First-principles data

Formula & Symmetry & Method & Result \\
\hline
monoclinic LaYSc$_{2}$Se$_{4}$ & #10 & r²SCAN & interband ε2 (0.5 eV) 22; interband ε2 (0.75 eV) 6.5; interband ε2 (1 eV) 3.8; interband ε2 (1.25 eV) 3.2; interband ε2 (1.5 eV) 2.9; interband ε2 (2 eV) 2.6 \\
Pd6GaSn2 & P-62m & r²SCAN & interband ε2 (0.5 eV) 32; interband ε2 (0.75 eV) 14; interband ε2 (1 eV) 10; interband ε2 (1.25 eV) 7.3; interband ε2 (1.5 eV) 11; interband ε2 (2 eV) 23 \\
orthorhombic LaRhCu$_{2}$ & #59 & r²SCAN & interband ε2 (3 eV) 15; interband ε2 (5 eV) 7.9 \\
hexagonal Ta$_{2}$NbB$_{6}$ & #191 & r²SCAN & interband ε2 (3 eV) 7.0; interband ε2 (5 eV) 9.8 \\
Zr3TiO & Pm-3m & r²SCAN & interband ε2 (3 eV) 13; interband ε2 (5 eV) 6.3 \\
hexagonal Co$_{2}$Ta$_{9}$S$_{6}$ & #189 & r²SCAN & interband ε2 (3 eV) 13; interband ε2 (5 eV) 9.7 \\
Mg3Pd4In4 & Immm & r²SCAN & interband ε2 (0.5 eV) 88; interband ε2 (0.75 eV) 63; interband ε2 (1 eV) 49; interband ε2 (1.25 eV) 29; interband ε2 (1.5 eV) 24; interband ε2 (2 eV) 15 \\
monoclinic ScZrC & #12 & r²SCAN & interband ε2 (0.5 eV) 21; interband ε2 (0.75 eV) 19; interband ε2 (1 eV) 25; interband ε2 (1.25 eV) 20; interband ε2 (1.5 eV) 17; interband ε2 (2 eV) 9.5 \\
MgTiCoNi & F-43m & r²SCAN & interband ε2 (3 eV) 20; interband ε2 (5 eV) 5.5 \\
tetragonal MnRhIr$_{2}$ & #139 & r²SCAN & interband ε2 (3 eV) 22; interband ε2 (5 eV) 5.9 \\
rhombohedral Y$_{2}$Au$_{4}$Al & #166 & r²SCAN & interband ε2 (0.5 eV) 64; interband ε2 (0.75 eV) 54; interband ε2 (1 eV) 37; interband ε2 (1.25 eV) 28; interband ε2 (1.5 eV) 21; interband ε2 (2 eV) 13 \\
rhombohedral Mg$_{2}$Ga$_{13}$ & #166 & r²SCAN & interband ε2 (3 eV) 18; interband ε2 (5 eV) 3.2 \\